Calculated properties

Task: estimate the HSE06 with spin–orbit coupling result for In0.1875Ga0.8125As0.875P0.125/Ge on Ge(110) (remark: this method failed a lab check: barrier for electrons).
Answer: conduction band offset (Ge relative to In0.1875Ga0.8125As0.875P0.125) 0.074 eV

Task: estimate the a dielectric-dependent hybrid with spin–orbit coupling result for the interface of β-Al0.25Ga1.75O3 with β-Ga2O3, pseudomorphic on β-Al0.25Ga1.75O3(−201).
Answer: conduction band offset (β-Ga2O3 relative to β-Al0.25Ga1.75O3) -0.192 eV, computed band gap Eg of β-Al0.25Ga1.75O3 5.306 eV and computed band gap Eg of β-Ga2O3 5.118 eV

Q: What does HSE06 with spin–orbit coupling give for the interface of In0.5Al0.125Ga0.375As0.8125P0.1875 with Hg0.1875Zn0.4375Cd0.375S0.4375Se0.375Te0.1875, pseudomorphic on InP(110) (remark: this method failed a lab check: barrier for electrons)?
A: The conduction band offset (Hg0.1875Zn0.4375Cd0.375S0.4375Se0.375Te0.1875 relative to In0.5Al0.125Ga0.375As0.8125P0.1875) is -0.045 eV.

Q: What does HSE06 with spin–orbit coupling give for GaSb/In0.6875Al0.3125As0.875Sb0.125 on In0.75Al0.25As(001)?
A: The conduction band offset (In0.6875Al0.3125As0.875Sb0.125 relative to GaSb) is -0.632 eV, the valence band offset (GaSb relative to In0.6875Al0.3125As0.875Sb0.125) is 0.699 eV, the computed band gap Eg of GaSb is 0.687 eV and the computed band gap Eg of In0.6875Al0.3125As0.875Sb0.125 is 0.754 eV.

Task: estimate the HSE06 with spin–orbit coupling result for the interface of In0.375Al0.625As0.4375P0.5625 with AlAs, pseudomorphic on GaAs(001).
Answer: conduction band offset (AlAs relative to In0.375Al0.625As0.4375P0.5625) -0.052 eV, valence band offset (In0.375Al0.625As0.4375P0.5625 relative to AlAs) 0.024 eV, computed band gap Eg of In0.375Al0.625As0.4375P0.5625 1.999 eV and computed band gap Eg of AlAs 1.971 eV

Q: What does a dielectric-dependent hybrid with spin–orbit coupling give for the interface of BaZrO3 with SrZr0.75Hf0.25O3, pseudomorphic on BaZrO3(001) (remark: this method failed a lab check: barrier for electrons)?
A: The conduction band offset (SrZr0.75Hf0.25O3 relative to BaZrO3) is 0.488 eV.

Task: estimate the HSE06 with spin–orbit coupling result for the interface of AlAs0.375Sb0.625 with In0.375Al0.625As, pseudomorphic on InP(001).
Answer: conduction band offset (In0.375Al0.625As relative to AlAs0.375Sb0.625) -0.232 eV, valence band offset (AlAs0.375Sb0.625 relative to In0.375Al0.625As) 0.429 eV, computed band gap Eg of AlAs0.375Sb0.625 1.414 eV and computed band gap Eg of In0.375Al0.625As 1.611 eV

Task: estimate the HSE06 with spin–orbit coupling result for the interface of In0.375Ga0.625As with In0.875Ga0.125As0.0625P0.9375, pseudomorphic on In0.375Ga0.625As(001).
Answer: conduction band offset (In0.875Ga0.125As0.0625P0.9375 relative to In0.375Ga0.625As) 0.242 eV, valence band offset (In0.375Ga0.625As relative to In0.875Ga0.125As0.0625P0.9375) 0.384 eV, computed band gap Eg of In0.375Ga0.625As 0.743 eV and computed band gap Eg of In0.875Ga0.125As0.0625P0.9375 1.37 eV

Task: estimate the HSE06 with spin–orbit coupling result for the interface of GaAs with ZnSe0.75Te0.25, pseudomorphic on GaAs(110) (remark: this method failed a lab check: barrier for electrons).
Answer: conduction band offset (ZnSe0.75Te0.25 relative to GaAs) 0.168 eV

Task: estimate the a dielectric-dependent hybrid with spin–orbit coupling result for the interface of Y0.5Bi0.5Sc0.5In0.5O3 with AgTaO3, pseudomorphic on AgTaO3(001) (remark: this method failed a lab check: barrier for electrons).
Answer: conduction band offset (AgTaO3 relative to Y0.5Bi0.5Sc0.5In0.5O3) -1.368 eV

Q: What does HSE06 with spin–orbit coupling give for the interface of In0.6875Ga0.3125Sb with InSb, pseudomorphic on InSb(001) (remark: a layer has next to no gap)?
A: The conduction band offset (InSb relative to In0.6875Ga0.3125Sb) is 0.114 eV, the valence band offset (In0.6875Ga0.3125Sb relative to InSb) is 0.091 eV, the computed band gap Eg of In0.6875Ga0.3125Sb is -0.128 eV and the computed band gap Eg of InSb is 0.077 eV.

Q: What does HSE06 with spin–orbit coupling give for the interface of In0.8125Al0.1875Sb with In0.625Al0.375Sb, pseudomorphic on In0.8125Al0.1875Sb(001)?
A: The conduction band offset (In0.625Al0.375Sb relative to In0.8125Al0.1875Sb) is 0.186 eV, the valence band offset (In0.8125Al0.1875Sb relative to In0.625Al0.375Sb) is 0.035 eV, the computed band gap Eg of In0.8125Al0.1875Sb is 0.423 eV and the computed band gap Eg of In0.625Al0.375Sb is 0.644 eV.

Q: What does a dielectric-dependent hybrid with spin–orbit coupling give for the interface of KNbO3 with KTa0.5Sb0.5O3, pseudomorphic on SrTiO3(001) (remark: this method failed a lab check: barrier for electrons)?
A: The conduction band offset (KTa0.5Sb0.5O3 relative to KNbO3) is 1.940 eV.

Q: What does HSE06 with spin–orbit coupling give for the interface of Si0.375Ge0.625 with Ge, pseudomorphic on Si0.25Ge0.75(110)?
A: The conduction band offset (Ge relative to Si0.375Ge0.625) is 0.0312 eV, the valence band offset (Si0.375Ge0.625 relative to Ge) is -0.347 eV, the computed band gap Eg of Si0.375Ge0.625 is 0.962 eV and the computed band gap Eg of Ge is 0.646 eV.

Q: What does a dielectric-dependent hybrid with spin–orbit coupling give for β-Al1.5In0.5O3/β-Al0.5Ga1.5O3 on β-Ga2O3(−201)?
A: The conduction band offset (β-Al0.5Ga1.5O3 relative to β-Al1.5In0.5O3) is -0.632 eV, the computed band gap Eg of β-Al1.5In0.5O3 is 6.107 eV and the computed band gap Eg of β-Al0.5Ga1.5O3 is 5.409 eV.

Q: What does HSE06 with spin–orbit coupling give for the interface of InAs0.6875P0.3125 with InAs0.5625P0.4375, pseudomorphic on InP(110)?
A: The conduction band offset (InAs0.5625P0.4375 relative to InAs0.6875P0.3125) is 0.048 eV, the valence band offset (InAs0.6875P0.3125 relative to InAs0.5625P0.4375) is 0.084 eV, the computed band gap Eg of InAs0.6875P0.3125 is 0.660 eV and the computed band gap Eg of InAs0.5625P0.4375 is 0.791 eV.

Task: estimate the HSE06 with spin–orbit coupling result for Hg0.25Cd0.6875Mg0.0625Te/InSb on In0.75Ga0.25Sb(110) (remark: this method failed a lab check: barrier for electrons).
Answer: conduction band offset (InSb relative to Hg0.25Cd0.6875Mg0.0625Te) -0.166 eV

Q: What does HSE06 with spin–orbit coupling give for the interface of GaSb with InAs0.6875Sb0.3125, pseudomorphic on InAs(110)?
A: The conduction band offset (InAs0.6875Sb0.3125 relative to GaSb) is -0.765 eV, the valence band offset (GaSb relative to InAs0.6875Sb0.3125) is 0.225 eV, the computed band gap Eg of GaSb is 0.619 eV and the computed band gap Eg of InAs0.6875Sb0.3125 is 0.079 eV.

Q: What does HSE06 with spin–orbit coupling give for the interface of In0.4375Al0.5625As with In0.75Al0.25As0.4375P0.5625, pseudomorphic on InP(001)?
A: The conduction band offset (In0.75Al0.25As0.4375P0.5625 relative to In0.4375Al0.5625As) is -0.184 eV, the valence band offset (In0.4375Al0.5625As relative to In0.75Al0.25As0.4375P0.5625) is 0.071 eV, the computed band gap Eg of In0.4375Al0.5625As is 1.528 eV and the computed band gap Eg of In0.75Al0.25As0.4375P0.5625 is 1.415 eV.

Task: estimate the HSE06 with spin–orbit coupling result for the interface of In0.4375Ga0.5625As0.3125Sb0.6875 with Hg0.25Zn0.75Te, pseudomorphic on GaSb(110) (remark: this method failed a lab check: barrier for electrons).
Answer: conduction band offset (Hg0.25Zn0.75Te relative to In0.4375Ga0.5625As0.3125Sb0.6875) 0.590 eV

Task: estimate the HSE06 with spin–orbit coupling result for the interface of In0.75Al0.25As0.25P0.75 with Al0.75Ga0.25As, pseudomorphic on GaAs(110).
Answer: conduction band offset (Al0.75Ga0.25As relative to In0.75Al0.25As0.25P0.75) 0.147 eV, valence band offset (In0.75Al0.25As0.25P0.75 relative to Al0.75Ga0.25As) 0.140 eV, computed band gap Eg of In0.75Al0.25As0.25P0.75 1.67 eV and computed band gap Eg of Al0.75Ga0.25As 1.95 eV

Task: estimate the HSE06 with spin–orbit coupling result for the interface of In0.1875Ga0.8125P0.75Sb0.25 with AlAs0.75Sb0.25, pseudomorphic on GaAs(001).
Answer: conduction band offset (AlAs0.75Sb0.25 relative to In0.1875Ga0.8125P0.75Sb0.25) -0.262 eV, valence band offset (In0.1875Ga0.8125P0.75Sb0.25 relative to AlAs0.75Sb0.25) 0.187 eV, computed band gap Eg of In0.1875Ga0.8125P0.75Sb0.25 1.481 eV and computed band gap Eg of AlAs0.75Sb0.25 1.406 eV

Task: estimate the HSE06 with spin–orbit coupling result for the interface of In0.6875Al0.3125As0.9375Sb0.0625 with In0.3125Al0.6875As, pseudomorphic on InP(001).
Answer: conduction band offset (In0.3125Al0.6875As relative to In0.6875Al0.3125As0.9375Sb0.0625) 0.552 eV, valence band offset (In0.6875Al0.3125As0.9375Sb0.0625 relative to In0.3125Al0.6875As) 0.293 eV, computed band gap Eg of In0.6875Al0.3125As0.9375Sb0.0625 0.864 eV and computed band gap Eg of In0.3125Al0.6875As 1.71 eV

Task: estimate the HSE06 with spin–orbit coupling result for the interface of GaN with In0.25Ga0.75N, pseudomorphic on Mg0.1875Zn0.8125O(0001).
Answer: conduction band offset (In0.25Ga0.75N relative to GaN) -0.565 eV, computed band gap Eg of GaN 3.029 eV and computed band gap Eg of In0.25Ga0.75N 2.290 eV

Task: estimate the a dielectric-dependent hybrid with spin–orbit coupling result for the interface of Ca0.5Pb0.5Hf0.25Ti0.75O3 with YScO3, pseudomorphic on SrTiO3(001) (remark: this method failed a lab check: barrier for electrons).
Answer: conduction band offset (YScO3 relative to Ca0.5Pb0.5Hf0.25Ti0.75O3) 3.116 eV

Task: estimate the HSE06 with spin–orbit coupling result for InP/Hg0.5Cd0.5S0.9375Se0.0625 on InP(110) (remark: this method failed a lab check: barrier for electrons).
Answer: conduction band offset (Hg0.5Cd0.5S0.9375Se0.0625 relative to InP) -0.583 eV

Q: What does HSE06 with spin–orbit coupling give for the interface of GaSb with In0.8125Ga0.1875As0.4375Sb0.5625, pseudomorphic on GaSb(001)?
A: The conduction band offset (In0.8125Ga0.1875As0.4375Sb0.5625 relative to GaSb) is -0.573 eV, the valence band offset (GaSb relative to In0.8125Ga0.1875As0.4375Sb0.5625) is 0.0913 eV, the computed band gap Eg of GaSb is 0.589 eV and the computed band gap Eg of In0.8125Ga0.1875As0.4375Sb0.5625 is 0.107 eV.

Q: What does HSE06 with spin–orbit coupling give for the interface of Si0.3125Ge0.6875 with Si, pseudomorphic on Si0.9375Ge0.0625(110)?
A: The conduction band offset (Si relative to Si0.3125Ge0.6875) is -0.162 eV, the valence band offset (Si0.3125Ge0.6875 relative to Si) is 0.716 eV, the computed band gap Eg of Si0.3125Ge0.6875 is 0.553 eV and the computed band gap Eg of Si is 1.107 eV.

Task: estimate the HSE06 with spin–orbit coupling result for AlAs0.5P0.5/GaAs on GaAs0.875P0.125(001).
Answer: conduction band offset (GaAs relative to AlAs0.5P0.5) 0.168 eV, valence band offset (AlAs0.5P0.5 relative to GaAs) -0.802 eV, computed band gap Eg of AlAs0.5P0.5 1.969 eV and computed band gap Eg of GaAs 1.335 eV

Task: estimate the HSE06 with spin–orbit coupling result for the interface of In0.125Al0.875N with Al0.1875Ga0.8125N, pseudomorphic on AlN(0001).
Answer: conduction band offset (Al0.1875Ga0.8125N relative to In0.125Al0.875N) -0.362 eV, computed band gap Eg of In0.125Al0.875N 4.46 eV and computed band gap Eg of Al0.1875Ga0.8125N 3.69 eV

Q: What does HSE06 with spin–orbit coupling give for In0.125Ga0.875As0.875P0.125/AlAs0.875P0.125 on AlAs0.75P0.25(001)?
A: The conduction band offset (AlAs0.875P0.125 relative to In0.125Ga0.875As0.875P0.125) is 0.053 eV, the valence band offset (In0.125Ga0.875As0.875P0.125 relative to AlAs0.875P0.125) is 0.646 eV, the computed band gap Eg of In0.125Ga0.875As0.875P0.125 is 1.253 eV and the computed band gap Eg of AlAs0.875P0.125 is 1.951 eV.

Q: What does HSE06 with spin–orbit coupling give for the interface of Al0.0625Ga0.9375As0.5625Sb0.4375 with In0.25Ga0.75As0.75Sb0.25, pseudomorphic on InP(001)?
A: The conduction band offset (In0.25Ga0.75As0.75Sb0.25 relative to Al0.0625Ga0.9375As0.5625Sb0.4375) is -0.285 eV, the valence band offset (Al0.0625Ga0.9375As0.5625Sb0.4375 relative to In0.25Ga0.75As0.75Sb0.25) is 0.0547 eV, the computed band gap Eg of Al0.0625Ga0.9375As0.5625Sb0.4375 is 0.764 eV and the computed band gap Eg of In0.25Ga0.75As0.75Sb0.25 is 0.534 eV.